When NiFeSi$_2$O$_6$ (space group C2/c, no. 15) is calculated with r²SCAN+U, the energy above hull is 4 meV/atom and the density is 4.25 g/cm³. We ran DFT-r2SCAN on Ta$_3$W$_2$ (space group I4/mmm, no. 139) and found that its field gradient Vzz (W) is 1.13 ×10²¹ V/m² and its field gradient's asymmetry (W) is 0.00. We ran MACE-MPA-0 (machine-learned potential) on BaK$_2$HfSe$_3$S (space group P1, no. 1) and found that its lowest optical phonon at the zone centre (negative if imaginary) is 34.45 cm⁻¹. We ran r²SCAN + spin-orbit coupling on p-type transport in ordered Sn$_{0.5}$Ge$_{0.5}$O$_2$ (space group I4$_1$md, no. 109) and found that its Seebeck coefficient at 600 K (doping 1e+18 per cm³) is 638 μV/K, its Seebeck coefficient at 600 K (doping 1e+19 per cm³) is 441 μV/K, its Seebeck coefficient at 600 K (doping 1e+20 per cm³) is 249 μV/K and its Seebeck coefficient at 600 K (doping 1e+21 per cm³) is 96 μV/K. When Cs$_2$BeVS$_4$ (space group Fddd, no. 70) is calculated with r²SCAN+rVV10, the site moments (V) is 0.94 μB. When Sr3Ca12Mg (space group P4/mmm) is calculated with DFT-r2SCAN, the nearest neighbours (Ca–Ca) is 3.67 Å, the nearest neighbours (Ca–Mg) is 3.67 Å and the nearest neighbours (Sr–Ca) is 4.00 Å. We ran HISS+SOC on Cu2Te2S (space group C2/m) and found that its calculated band gap is 0.00 eV. When LiSnNO (space group R3m) is calculated with DFT-HSE06, the calculated smallest direct gap is 2.237 eV.